First-principles data

formula, symmetry, case, functional, remark, total magnetic moment per atom [μ_B/atom]
RbBa2CrBr8, P2/m, -, r²SCAN+U+rVV10, -, 0.00
Mn5Co6Si, Immm, under biaxial strain of +4.5% in the (001) plane, SOGGA11, -, 1.74
TaVIr2O8, Immm, under biaxial strain of +0.5% in the (001) plane, r²SCAN+rVV10, -, 0.04
Rb2LiCu3F12, R-3m, -, DFT-r2SCAN, -, 0.00
FeTi2S4, Fd-3m, 4 GPa, DFT-r2SCAN, -, 0.05
Lu6Th2V5Re3B32, Pm, -, DFT-r2SCAN, -, 0.00
CrTe2I, C2/m, -, r²SCAN+rVV10, -, 0.00
Y3CoTe, P2_1/m, -, r²SCAN+rVV10, -, 0.00
CoMn2Te4, C2/m, -, DFT-r2SCAN, -, 1.30
CaMn4S8, R-3m, -, DFT-r2SCAN, -, 0.33
PbP2N4, Ama2, -, DFT-r2SCAN, -, 0.00
Ag2CuFeO4, P2/m, -, r²SCAN+U, -, 0.00
C20H24CuN18O8, P-1, -, r²SCAN+rVV10, -, 0.01
corundum-type V2O3, R-3c, -0.5% biaxial strain in the (11-20) plane, DFT (LDA), -, 0.45
ScCoSi, P-62m, -, DFT-r2SCAN, the magnetic order is undecided, 0.11
VAl, Cmmm, -, DFT-r2SCAN, -, 0.00